Calculated properties

| crystal | symmetry | functional | remark | result |
|---|---|---|---|---|
| SiSn | Fm-3m | GFN1-xTB (tight binding) | - | unit-cell volume 157.1 Å³; number of formula units Z 4; volume per atom 19.64 Å³ |
| WMoTa2S8 | P3m1 | PBE+D3(BJ) | - | unit-cell volume 217.0 Å³; number of atoms in the cell 12 |
| nickeline (NiAs) | P63/mmc | r2SCAN | - | unit-cell volume (4 atoms) 56.36 Å³ |
| Sc6Al3InN10 | Pm | PET-MAD-S 1.6 (machine-learned potential) | - | unit-cell volume 210.3 Å³; number of atoms in the cell 20; volume per atom 10.51 Å³ |
| BeGa2Ti3 | P-3m1 | MACE-MPA-0 (machine-learned potential) | - | unit-cell volume 88.46 Å³; number of formula units Z 1; volume per atom 14.74 Å³ |
| wurtzite MnO | - | PBE+U | - | unit-cell volume (Z = 2) 55.80 Å³ |
| TaWGe2 | Pm | LDA | - | unit-cell volume 63.80 Å³; number of formula units Z 1 |
| SnPbSe2 | P4/mmm | PBE | - | unit-cell volume 115.5 Å³; number of atoms in the cell 4 |
| Ca4As3 | Pbam | r2SCAN+rVV10 | - | unit-cell volume (56 atoms) 1427 Å³ |
| ScGa2AlSb4 | C2/m | MACE-MPA-0 (machine-learned potential) | - | unit-cell volume (Z = 2) 391.3 Å³ |
| Ti2Al | P63/mmc | PET-MAD-S 1.6 (machine-learned potential) | - | unit-cell volume (Z = 2) 99.40 Å³ |
| Zn15Ni13Co2O30(OH)2 | Cm | r2SCAN+U | - | unit-cell volume 1197 Å³; number of formula units Z 2 |
| Mg3Zn2S3Se2 | Cm | PBEsol | - | unit-cell volume 449.4 Å³; number of formula units Z 2; volume per atom 22.47 Å³ |
| MnFePdGa | F-43m | r2SCAN | doubtful | unit-cell volume (Z = 4) 218.6 Å³ |
| Cs2NaTaSe4 | I-42m | PBEsol | - | unit-cell volume 541.8 Å³; number of formula units Z 2; volume per atom 33.87 Å³ |
| Mg4NiPtS8 | C2/m | r2SCAN | - | unit-cell volume (28 atoms) 542.2 Å³ |